Computed values

spinel CoFe2O4 (Fd-3m), u: 3.3, double counting: following, kelvin: 600 by PBEsol+DMFT at 600 K with U = 3.3 eV → magnetic-ion contribution to the states at the poorer edge of the DMFT gap (0 if there is no gap or a wide band sets it) 59 %
PdBe<sub>12</sub> (I4/mmm), compare: mixture by LDA against the same mixture → ΔE<sub>LDA</sub> vs. competing-phase mixture 92 meV atom⁻¹
GeP<sub>2</sub> (Pnma), temperature: 300, bands: hse06, carriers: holes, doping: 19 by AMSET without the carriers' screening of phonons (r2SCAN's bands fitted to HSE06's, with spin-orbit coupling) → p-type Seebeck coefficient S (10¹⁹ cm⁻³, 300 K, AMSET) 401 μV K⁻¹
CO<sub>2</sub> (P6<sub>2</sub>22) by r2SCAN (remark: doubtful) → hole conductivity effective mass (directional harmonic mean) 1.657 m_e